Simulation summary

## Sr2Ti6O13 in C2/m
r²SCAN+U results
elastic constant (C11): 155 GPa
elastic constant (C12): 93.8 GPa
elastic constant (C13): 86.1 GPa
elastic constant (C22): 320 GPa
elastic constant (C23): 88.1 GPa
elastic constant (C33): 268 GPa

## RhGa2Al in Cmcm
DFT (r2SCAN) results
elastic constant (C44): 54.0 GPa
elastic constant (C55): 83.8 GPa
elastic constant (C66): 57.6 GPa

## K₂TiSi₃O₉ in R3
DFT (r2SCAN) results
elastic constant (C11): 115 GPa
elastic constant (C12): 30.4 GPa
elastic constant (C13): 17.6 GPa
elastic constant (C33): 90.4 GPa
elastic constant (C44): 46.3 GPa
elastic constant (C14): -6.3 GPa

## SrCa14La in P4/mmm
DFT (r2SCAN) results
elastic constant (C11): 36.0 GPa
elastic constant (C12): 2.0 GPa
elastic constant (C13): 15.0 GPa
elastic constant (C33): 22.9 GPa
elastic constant (C44): 16.3 GPa
elastic constant (C66): 2.9 GPa